First-principles data

[AMSET without the carriers' screening of phonons (r²SCAN's bands fitted to HSE06's, with spin-orbit coupling)] Al2TeSe4 (space group I4/m): share of polar phonons in the pure crystal's scattering of holes at 600 K = 97 %, ratio of the best axis's peak power factor with holes at 600 K by AMSET to the worst axis's at that doping = 1.4, peak power factor with holes at 600 K by AMSET along the best axis = 5.2 μW/(cm K²), conductivity with 10¹⁹ holes per cm³ at 600 K by AMSET = 6 S/cm, mobility with 10¹⁹ holes per cm³ at 600 K by AMSET = 4 cm²/(V s)
[AMSET without the carriers' screening of phonons (r²SCAN's bands fitted to HSE06's, with spin-orbit coupling)] CuCdGaS3 (space group Cm): share of polar phonons in the pure crystal's scattering of holes at 600 K = 91 %, ratio of the best axis's peak power factor with holes at 600 K by AMSET to the worst axis's at that doping = 46.4, peak power factor with holes at 600 K by AMSET along the best axis = 24.0 μW/(cm K²), conductivity with 10¹⁹ holes per cm³ at 600 K by AMSET = 18 S/cm, mobility with 10¹⁹ holes per cm³ at 600 K by AMSET = 11 cm²/(V s)